DFT results

Q: What does r²SCAN+rVV10 give for K2MgNp2S6 [C2/m]?
A: The electron mass parallel to the a-axis is 2.6 m_e.

Q: What does r2SCAN give for Ag2VF7 [C2/c]?
A: The effective mass of electrons normal to the (100) plane is 18 m_e.

Q: What does r²SCAN+rVV10 give for Ba4NpS6 [R-3c]?
A: The in-plane (ab) electron effective mass is 9.3 m_e and the electron mass parallel to the c-axis is 1.8 m_e.

Task: estimate the r²SCAN+U result for CrPaTaO6 [C2/c].
Answer: conduction-band effective mass at 8° from [101] 5.4 m_e, m_e* along b 9.3 m_e and conduction-band effective mass at 17° from [10−1] 28 m_e

Q: What does r²SCAN+rVV10 give for TlMgPuCl6 [P-31c]?
A: The in-plane (ab) electron effective mass is 48 m_e.

Task: estimate the r²SCAN+rVV10 result for KNaCuBr4 [P-1].
Answer: electron mass parallel to the a-axis 0.70 m_e and conduction-band effective mass along the [011] axis 40 m_e

Task: estimate the r2SCAN result for ReP2O7 [P-1].
Answer: conduction-band effective mass at 7° from [1−11] 2.8 m_e, conduction-band effective mass at 15° from [10−1] 3.6 m_e and conduction-band effective mass at 21° from [110] 16 m_e

Q: What does r²SCAN+U+rVV10 give for Mn2SnCl6 [P-31m]?
A: The in-plane (ab) electron effective mass is 1.7 m_e and the electron mass parallel to the c-axis is 1.1 m_e.

Task: estimate the r²SCAN+rVV10 result for Tl4Sb2S5 [Cm].
Answer: conduction-band effective mass at 2° from [10−1] 0.31 m_e, conduction-band effective mass at 4° from [101] 0.75 m_e and m_e* along b 1.5 m_e

Q: What does r2SCAN give for Ca2GaVO6 [P21/c]?
A: The m_e* along b is 2.6 m_e, the effective mass m_n* for electrons 17° away from the c axis is 3.1 m_e and the electron effective mass at 17° from the normal to the bc plane is 3.4 m_e.

Q: What does r²SCAN+rVV10 give for haidingerite (CaHAsO4·H2O)?
A: The m_e* along b is 0.51 m_e, the electron mass parallel to the c-axis is 0.52 m_e and the electron mass parallel to the a-axis is 0.52 m_e.

Q: What does r²SCAN+U give for SrMn3O(PO4)3 [P21/m]?
A: The m_e* along b is 0.57 m_e and the electron mass parallel to the a-axis is 26 m_e.

Q: What does r2SCAN give for La2InN3 [C2/c]?
A: The m_e* along b is 0.78 m_e, the electron effective mass at 26° from the normal to the bc plane is 0.81 m_e and the conduction-band effective mass along the [10−1] axis is 1.2 m_e.

Q: What does r2SCAN give for Na2AgTcF8 [Cmmm]?
A: The electron mass parallel to the c-axis is 1.4 m_e and the electron mass parallel to the a-axis is 37 m_e.

Task: estimate the r2SCAN result for Cs2Hf2O5 [C2/m].
Answer: m_e* along b 0.43 m_e, conduction-band effective mass at 26° from [101] 0.44 m_e and conduction-band effective mass along the [10−1] axis 0.49 m_e

Task: estimate the r²SCAN+U result for Na2NiSnF8 [Cmmm].
Answer: electron mass parallel to the c-axis 0.74 m_e, electron mass parallel to the a-axis 0.84 m_e and m_e* along b 0.91 m_e